Computed values

At the HSE06 hybrid DFT level, an interstitial O atom (O(i)) in zinc-blende SiGe (atomically ordered alloy) (remark: shallow levels aren't counted) shows an only stable charge of 0 e.